DFT results

LaY2Pd2AgIn3 (space group Amm2)
functional: DFT (r2SCAN)
elastic constant (C44): 36.3 GPa
elastic constant (C55): 50.2 GPa
elastic constant (C66): 40.3 GPa